DFT results

Cs3As in Fm-3m by r2SCAN → volume of the unit cell 693.0 Å³, number of atoms in the cell 16, volume per atom 43.31 Å³
Sn3RhSr in I4mm, tetragonal by r2SCAN → volume of the unit cell (10 atoms) 256.6 Å³